Benchmark for NiAs-type NiBi (P63/mmc)

Formation energy. Measurements give -7.7 kJ/mol, or -0.0399 eV/atom (formation enthalpy, hexagonal, 298 K), -1.85 kcal/mol, or -0.0401 eV/atom (formation enthalpy, 298 K) and -7.8 kJ/mol, or -0.0404 eV/atom (formation enthalpy). Calculations give -0.006 eV/atom with PET-OMat-S (machine-learned potential), -0.018 eV/atom with PBE, -0.051 eV/atom with PBEsol, -0.034 eV/atom with SevenNet-l3i5 (machine-learned potential), -0.036 eV/atom with MACE-MPA-0 (machine-learned potential), -0.052 eV/atom with the RPA on formation and cohesion (on r2SCAN's orbitals), 0.002 eV/atom with r2SCAN+rVV10 and 0.024 eV/atom with r²SCAN.

Entropy at 300 K. Measurements give 88.3 J/(mol K) (standard entropy, hexagonal, 298 K). Calculations give 82.84 J/(K mol NiBi) with PBEsol.

Lattice constant a. In the lab it is 4.07 Å (NiAs type, 55 at% Ni). Calculations give 4.181 Å with PBE, 4.122 Å with r²SCAN and 4.105 Å with PBEsol.

Lattice constant c. Measurements give 5.34 Å (NiAs type, 55 at% Ni) and 5.33 Å (anti-NiAs type, 298 K). Calculations give 5.25 Å with PBE, 5.168 Å with PBEsol and 5.231 Å with r²SCAN.

Superconducting temperature. Experiment gives 4.25 K (B8_1), 4.2 K, 4.26 K (NiAs type) and 4.3 K. Calculations give 0 K with PBEsol with spin–orbit coupling and 0 K with r²SCAN.

Band gap. Measurements give 0 eV (B8_1, a metal, no gap). Calculations give 0.00 eV with r²SCAN, 0.00 eV with PW91, 0.00 eV with PBE+rVV10L, 0.00 eV with optB88-vdW, 0.00 eV with WC, 0.00 eV with PBE, 0.00 eV with r2SCAN+SOC, 0.00 eV with r2SCAN+rVV10, 0.00 eV with PBEsol, 0.00 eV with SCAN, 0.00 eV with LDA, 0.00 eV with AM05, 0.00 eV with LAK and 0.00 eV with revPBE.